Simulation summary

With r²SCAN+U, we obtain for barium manganese tantalate (Ba₃MnTa₂O₉) in P-3m1 (for T = 300 K) a lattice thermal conductivity (k_L) of 4.3 W/m·K, a phonon thermal conductivity of the isotopically pure crystal of 4.3 W/m·K, a phonon thermal conductivity κ_ph in grains of size 100 nm of 3.4 W/m·K, a lattice contribution to the thermal diffusivity of 1.8 mm²/s, an isochoric volumetric heat capacity of 2.43 MJ/(m³ K) and a heat-capacity-weighted anharmonic linewidth-to-frequency ratio in percent of 2.1. With r²SCAN, we obtain for CaNb2O4 in Pbcm (at 300 K) an a-axis phonon thermal conductivity κ_ph of 34 W/m·K, a lattice thermal conductivity along the b axis of 11 W/m·K and a κ_L along c of 32 W/m·K. With r²SCAN+rVV10, we obtain for MnGeSe₃ in R-3 (for T = 300 K) (remark: metallic, and in good metals electrons carry most of the heat; the lattice part leaves out scattering by electrons, so may be too high) a lattice thermal conductivity (k_L) of 3.7 W/m·K, a phonon thermal conductivity of the isotopically pure crystal of 3.8 W/m·K, a phonon thermal conductivity κ_ph in grains of size 100 nm of 2.7 W/m·K, a lattice contribution to the thermal diffusivity of 2.1 mm²/s, an isochoric volumetric heat capacity of 1.73 MJ/(m³ K) and a heat-capacity-weighted anharmonic linewidth-to-frequency ratio in percent of 1.8. Calculations on CrSnAsO6 in P42nm (at 600 K) with r²SCAN+U yield a lattice thermal conductivity (k_L) of 12 W/m·K, a phonon thermal conductivity of the isotopically pure crystal of 12 W/m·K, a phonon thermal conductivity κ_ph in grains of size 100 nm of 7.8 W/m·K, a lattice contribution to the thermal diffusivity of 3.3 mm²/s, an isochoric volumetric heat capacity of 3.62 MJ/(m³ K) and a heat-capacity-weighted anharmonic linewidth-to-frequency ratio in percent of 1.8. With r²SCAN, we obtain for NiY₆Si₂S₁₄ in P3 (for T = 600 K) a lattice thermal conductivity (k_L) of 1.0 W/m·K, a phonon thermal conductivity of the isotopically pure crystal of 1.0 W/m·K, a phonon thermal conductivity κ_ph in grains of size 100 nm of 0.90 W/m·K, a lattice contribution to the thermal diffusivity of 0.53 mm²/s, an isochoric volumetric heat capacity of 1.95 MJ/(m³ K) and a heat-capacity-weighted anharmonic linewidth-to-frequency ratio in percent of 4.4. Calculations on Cu2PdO4 in P-1 (at 300 K) with r²SCAN yield an a-axis phonon thermal conductivity κ_ph of 18 W/m·K, a lattice thermal conductivity along the b axis of 15 W/m·K and a κ_L along c of 15 W/m·K. With r²SCAN, we obtain for ZrCrAgS₄ in Imma (for T = 600 K) a lattice thermal conductivity (k_L) of 1.2 W/m·K, a phonon thermal conductivity of the isotopically pure crystal of 1.2 W/m·K, a phonon thermal conductivity κ_ph in grains of size 100 nm of 1.0 W/m·K, a lattice contribution to the thermal diffusivity of 0.60 mm²/s, an isochoric volumetric heat capacity of 1.96 MJ/(m³ K) and a heat-capacity-weighted anharmonic linewidth-to-frequency ratio in percent of 7.0. With r²SCAN+rVV10, we obtain for SrBa₃S₄ in Cmmm (for T = 300 K) a lattice thermal conductivity (k_L) of 5.4 W/m·K, a phonon thermal conductivity of the isotopically pure crystal of 5.4 W/m·K, a phonon thermal conductivity κ_ph in grains of size 100 nm of 2.8 W/m·K, a lattice contribution to the thermal diffusivity of 4.2 mm²/s, an isochoric volumetric heat capacity of 1.27 MJ/(m³ K) and a heat-capacity-weighted anharmonic linewidth-to-frequency ratio in percent of 2.1. Calculations on GaInMgSe₄ in I-4 (for T = 600 K) with r²SCAN+rVV10 yield a lattice thermal conductivity (k_L) of 2.4 W/m·K, a phonon thermal conductivity of the isotopically pure crystal of 2.4 W/m·K, a phonon thermal conductivity κ_ph in grains of size 100 nm of 1.6 W/m·K, a lattice contribution to the thermal diffusivity of 1.6 mm²/s, an isochoric volumetric heat capacity of 1.51 MJ/(m³ K) and a heat-capacity-weighted anharmonic linewidth-to-frequency ratio in percent of 2.5. Calculations on Tm₂SrO₄ in Pnma (for T = 600 K) with r²SCAN yield an a-axis phonon thermal conductivity κ_ph of 2.2 W/m·K, a lattice thermal conductivity along the b axis of 4.8 W/m·K and a κ_L along c of 2.1 W/m·K. Calculations on CrMg₂CaN₄ in Pmn2₁ (for T = 300 K) with r²SCAN yield an a-axis phonon thermal conductivity κ_ph of 13 W/m·K, a lattice thermal conductivity along the b axis of 7.9 W/m·K and a κ_L along c of 10 W/m·K. Calculations on InNbO4 in C2/m (at 600 K) with r²SCAN yield an a-axis phonon thermal conductivity κ_ph of 2.9 W/m·K, a lattice thermal conductivity along the b axis of 4.7 W/m·K and a κ_L along c of 2.6 W/m·K.